DFT results

MoW3O12 in Cm / PBEsol / volume of the conventional unit cell: 445.0 Å³ / number of formula units Z: 2 / volume per atom: 13.91 Å³
TiNbS4 (titanium niobium sulfide) in Cmmm, orthorhombic / PBEsol / volume of the conventional unit cell (12 atoms): 232.3 Å³
Ba5SnS6 (barium tin sulfide) in C2/m, monoclinic / HSE06 / volume of the conventional unit cell: 756.3 Å³ / number of formula units Z: 2
AgPd intermetallic in I4_1/amd, tetragonal / EAM (force field) / volume of the conventional unit cell (Z = 4): 125.4 Å³
W7Ag intermetallic in C2/m, monoclinic / EAM (force field) / volume of the conventional unit cell (Z = 2): 260.7 Å³
YMg4Pd intermetallic in Cmcm, orthorhombic / r²SCAN / volume of the conventional unit cell (Z = 4): 544.8 Å³ / volume per atom: 22.70 Å³
NaY(CN2)2 in R-3m, rhombohedral / PBEsol / volume of the conventional unit cell (hexagonal axes, Z = 3): 339.8 Å³
ZrTaFe2Ir2Ga2 in P-4m2, tetragonal / rMS-RPBEl / volume of the conventional unit cell (Z = 1): 116.1 Å³
Rb3AgO2 in Ibam / vdW-DF-cx / volume of the conventional unit cell (24 atoms): 564.0 Å³
Ti2NbGe (titanium niobium germanide) in P2_1/m, monoclinic / HSE12s / volume of the conventional unit cell: 129.3 Å³ / number of formula units Z: 2
CuTlSeS in P-4 / PBEsol / volume of the conventional unit cell (16 atoms): 374.8 Å³
LaCu2Si2 (lanthanum copper silicide) in I4/mmm, tetragonal / r²SCAN / volume of the conventional unit cell (10 atoms): 171.9 Å³
YCu5Si3 (yttrium copper silicide) in Pnma, orthorhombic / r²SCAN / volume of the conventional unit cell: 502.6 Å³ / number of formula units Z: 4 / volume per atom: 13.96 Å³
ZrAuAl intermetallic in Amm2, orthorhombic / r2SCAN+D3(BJ) / volume of the conventional unit cell: 109.0 Å³ / number of formula units Z: 2
CoRuN2 (cobalt ruthenium nitride) in I-42d, tetragonal / r²SCAN / volume of the conventional unit cell (16 atoms): 169.0 Å³ / volume per atom: 10.56 Å³
Co2Te (cobalt telluride) in Cmcm, orthorhombic / rVV10 / volume of the conventional unit cell: 218.5 Å³ / number of atoms in the cell: 12 / volume per atom: 18.21 Å³